First-principles data

| compound | symmetry | method | remark | result |
|---|---|---|---|---|
| BaCd2O3 | Cmcm | HSE06 | - | unit cell volume 409.4 Å³; number of atoms in the cell 24 |
| CaLaNi10H | Cmmm | r2SCAN | - | unit cell volume (Z = 2) 333.8 Å³ |
| HoOCl | P4/nmm | r²SCAN+rVV10 | - | unit cell volume 97.44 Å³; number of formula units Z 2 |
| NpB2Ge | R-3m | PET-OMat-S (machine-learned potential) | - | unit cell volume (hexagonal axes) 576.2 Å³; number of formula units Z 9 |
| NbCu2 | Fd-3m | PBEsol | - | unit cell volume 320.3 Å³; number of atoms in the cell 24 |
| Hf5ZrP2As2 | Amm2 | PET-OMat-S (machine-learned potential) | doubtful: it relaxed to a cell whose proportions differ from the given one's by over 8% | unit cell volume (20 atoms) 394.0 Å³ |
| Y2Pt10In3Ga | Amm2 | PBEsol | - | unit cell volume 535.7 Å³; number of formula units Z 2 |
| Sc2S2Se | I-4m2 | LDA | - | unit cell volume 228.0 Å³; number of formula units Z 2 |